Computed values

| Compound | Space group | Functional | Result |
|---|---|---|---|
| YPd6Zn5 | #65 | r2SCAN | imaginary part of the dielectric constant due to interband transitions at 0.5 eV 61; imaginary part of the dielectric constant due to interband transitions at 0.75 eV 44; imaginary part of the dielectric constant due to interband transitions at 1 eV 31; imaginary part of the dielectric constant due to interband transitions at 1.25 eV 29; imaginary part of the dielectric constant due to interband transitions at 1.5 eV 23; imaginary part of the dielectric constant due to interband transitions at 2 eV 14 |
| HfPd9Sb2 | #123 | r2SCAN | imaginary part of the dielectric constant due to interband transitions at 3 eV 15; imaginary part of the dielectric constant due to interband transitions at 5 eV 7.6 |
| RuO2 | Pbcn | r2SCAN | imaginary part of the dielectric constant due to interband transitions at 0.5 eV 44; imaginary part of the dielectric constant due to interband transitions at 0.75 eV 36; imaginary part of the dielectric constant due to interband transitions at 1 eV 26; imaginary part of the dielectric constant due to interband transitions at 1.25 eV 26; imaginary part of the dielectric constant due to interband transitions at 1.5 eV 24; imaginary part of the dielectric constant due to interband transitions at 2 eV 7.0 |
| BaRuZn3 | #221 | r2SCAN | imaginary part of the dielectric constant due to interband transitions at 3 eV 2.9; imaginary part of the dielectric constant due to interband transitions at 5 eV 7.7 |
| Rh2CuSb | #225 | r2SCAN | imaginary part of the dielectric constant due to interband transitions at 0.5 eV 16; imaginary part of the dielectric constant due to interband transitions at 0.75 eV 24; imaginary part of the dielectric constant due to interband transitions at 1 eV 22; imaginary part of the dielectric constant due to interband transitions at 1.25 eV 24; imaginary part of the dielectric constant due to interband transitions at 1.5 eV 24; imaginary part of the dielectric constant due to interband transitions at 2 eV 14 |
| AuPbSb | #186 | r2SCAN+rVV10 | imaginary part of the dielectric constant due to interband transitions at 0.5 eV 30; imaginary part of the dielectric constant due to interband transitions at 0.75 eV 20; imaginary part of the dielectric constant due to interband transitions at 1 eV 19; imaginary part of the dielectric constant due to interband transitions at 1.25 eV 59; imaginary part of the dielectric constant due to interband transitions at 1.5 eV 60; imaginary part of the dielectric constant due to interband transitions at 2 eV 31 |
| CaAg2Zn | Pnma | r2SCAN | imaginary part of the dielectric constant due to interband transitions at 3 eV 5.0; imaginary part of the dielectric constant due to interband transitions at 5 eV 3.9 |
| ordered Hf0.25Zr0.75Rh | #123 | r2SCAN | imaginary part of the dielectric constant due to interband transitions at 3 eV 10; imaginary part of the dielectric constant due to interband transitions at 5 eV 13 |
| Pd3CuAs | P21/m | r2SCAN | imaginary part of the dielectric constant due to interband transitions at 3 eV 11; imaginary part of the dielectric constant due to interband transitions at 5 eV 6.8 |
| ordered LaIn0.5Al2.5 | #38 | r2SCAN | imaginary part of the dielectric constant due to interband transitions at 3 eV 13; imaginary part of the dielectric constant due to interband transitions at 5 eV 9.5 |
| LaAu2Sn | #225 | r2SCAN | imaginary part of the dielectric constant due to interband transitions at 3 eV 9.1; imaginary part of the dielectric constant due to interband transitions at 5 eV 7.2 |
| Ni2Pt2Cu | #71 | r2SCAN | imaginary part of the dielectric constant due to interband transitions at 0.5 eV 137; imaginary part of the dielectric constant due to interband transitions at 0.75 eV 86; imaginary part of the dielectric constant due to interband transitions at 1 eV 57; imaginary part of the dielectric constant due to interband transitions at 1.25 eV 43; imaginary part of the dielectric constant due to interband transitions at 1.5 eV 34; imaginary part of the dielectric constant due to interband transitions at 2 eV 20 |
| AuZn3 | #59 | r2SCAN | imaginary part of the dielectric constant due to interband transitions at 0.5 eV 78; imaginary part of the dielectric constant due to interband transitions at 0.75 eV 38; imaginary part of the dielectric constant due to interband transitions at 1 eV 20; imaginary part of the dielectric constant due to interband transitions at 1.25 eV 14; imaginary part of the dielectric constant due to interband transitions at 1.5 eV 13; imaginary part of the dielectric constant due to interband transitions at 2 eV 24 |
| LaPdAuAl2 | #129 | r2SCAN | imaginary part of the dielectric constant due to interband transitions at 3 eV 5.0; imaginary part of the dielectric constant due to interband transitions at 5 eV 6.6 |
| NdAu2Al2 | #129 | r2SCAN | imaginary part of the dielectric constant due to interband transitions at 3 eV 10; imaginary part of the dielectric constant due to interband transitions at 5 eV 8.2 |
| Ca3Ag4Zn4 | C2/m | r2SCAN | imaginary part of the dielectric constant due to interband transitions at 0.5 eV 112; imaginary part of the dielectric constant due to interband transitions at 0.75 eV 58; imaginary part of the dielectric constant due to interband transitions at 1 eV 32; imaginary part of the dielectric constant due to interband transitions at 1.25 eV 23; imaginary part of the dielectric constant due to interband transitions at 1.5 eV 15; imaginary part of the dielectric constant due to interband transitions at 2 eV 7.4 |
| Sr2AuIn8 | P4/mmm | r2SCAN | imaginary part of the dielectric constant due to interband transitions at 3 eV 7.4; imaginary part of the dielectric constant due to interband transitions at 5 eV 3.5 |
| ZrAu6Al | #12 | r2SCAN | imaginary part of the dielectric constant due to interband transitions at 3 eV 15; imaginary part of the dielectric constant due to interband transitions at 5 eV 7.0 |
| NbCo2Ru | P4/mmm | r2SCAN | imaginary part of the dielectric constant due to interband transitions at 3 eV 28; imaginary part of the dielectric constant due to interband transitions at 5 eV 8.5 |
| CoPd6Au | #123 | r2SCAN | imaginary part of the dielectric constant due to interband transitions at 0.5 eV 72; imaginary part of the dielectric constant due to interband transitions at 0.75 eV 40; imaginary part of the dielectric constant due to interband transitions at 1 eV 39; imaginary part of the dielectric constant due to interband transitions at 1.25 eV 42; imaginary part of the dielectric constant due to interband transitions at 1.5 eV 32; imaginary part of the dielectric constant due to interband transitions at 2 eV 19 |
| LaCoNiSi2 | #119 | r2SCAN | imaginary part of the dielectric constant due to interband transitions at 3 eV 12; imaginary part of the dielectric constant due to interband transitions at 5 eV 9.2 |
| AgCuSe4 | #13 | r2SCAN | imaginary part of the dielectric constant due to interband transitions at 3 eV 11; imaginary part of the dielectric constant due to interband transitions at 5 eV 5.6 |
| BaRhAl4Si2 | #123 | r2SCAN | imaginary part of the dielectric constant due to interband transitions at 0.5 eV 49; imaginary part of the dielectric constant due to interband transitions at 0.75 eV 28; imaginary part of the dielectric constant due to interband transitions at 1 eV 23; imaginary part of the dielectric constant due to interband transitions at 1.25 eV 26; imaginary part of the dielectric constant due to interband transitions at 1.5 eV 22; imaginary part of the dielectric constant due to interband transitions at 2 eV 21 |
| FeNiP | P4/nmm | r2SCAN | imaginary part of the dielectric constant due to interband transitions at 0.5 eV 30; imaginary part of the dielectric constant due to interband transitions at 0.75 eV 27; imaginary part of the dielectric constant due to interband transitions at 1 eV 32; imaginary part of the dielectric constant due to interband transitions at 1.25 eV 47; imaginary part of the dielectric constant due to interband transitions at 1.5 eV 40; imaginary part of the dielectric constant due to interband transitions at 2 eV 22 |
| MgRhSi3 | #44 | r2SCAN | imaginary part of the dielectric constant due to interband transitions at 0.5 eV 58; imaginary part of the dielectric constant due to interband transitions at 0.75 eV 44; imaginary part of the dielectric constant due to interband transitions at 1 eV 34; imaginary part of the dielectric constant due to interband transitions at 1.25 eV 30; imaginary part of the dielectric constant due to interband transitions at 1.5 eV 22; imaginary part of the dielectric constant due to interband transitions at 2 eV 26 |
| BaCuSb2 | #63 | r2SCAN+rVV10 | imaginary part of the dielectric constant due to interband transitions at 3 eV 12; imaginary part of the dielectric constant due to interband transitions at 5 eV 7.5 |
| AgCd | Pm-3m | r2SCAN | imaginary part of the dielectric constant due to interband transitions at 3 eV 9.9; imaginary part of the dielectric constant due to interband transitions at 5 eV 2.1 |
| Pd5Au2Ga | #139 | r2SCAN | imaginary part of the dielectric constant due to interband transitions at 3 eV 11; imaginary part of the dielectric constant due to interband transitions at 5 eV 5.2 |
| La6RhIr2Pd | #146 | r2SCAN | imaginary part of the dielectric constant due to interband transitions at 3 eV 15; imaginary part of the dielectric constant due to interband transitions at 5 eV 7.7 |
| La8Mg2Al | #12 | r2SCAN | imaginary part of the dielectric constant due to interband transitions at 0.5 eV 93; imaginary part of the dielectric constant due to interband transitions at 0.75 eV 61; imaginary part of the dielectric constant due to interband transitions at 1 eV 46; imaginary part of the dielectric constant due to interband transitions at 1.25 eV 38; imaginary part of the dielectric constant due to interband transitions at 1.5 eV 33; imaginary part of the dielectric constant due to interband transitions at 2 eV 23 |
| YTi2Ga4 | #139 | r2SCAN | imaginary part of the dielectric constant due to interband transitions at 0.5 eV 56; imaginary part of the dielectric constant due to interband transitions at 0.75 eV 42; imaginary part of the dielectric constant due to interband transitions at 1 eV 29; imaginary part of the dielectric constant due to interband transitions at 1.25 eV 21; imaginary part of the dielectric constant due to interband transitions at 1.5 eV 18; imaginary part of the dielectric constant due to interband transitions at 2 eV 21 |
| La5Cu4Ag | #123 | r2SCAN | imaginary part of the dielectric constant due to interband transitions at 3 eV 8.5; imaginary part of the dielectric constant due to interband transitions at 5 eV 7.1 |